orthorhombic magnesium heptaboride (MgB7) [Imma] was studied in r2SCAN, where its Frohlich mass (hole) equals 1.2 m0 and its electron Fröhlich mass equals 0.68 m0.
zinc monoxide (ZnO) was studied in r2SCAN, where its Frohlich mass (hole) equals 1.5 m0 and its electron Fröhlich mass equals 0.20 m0.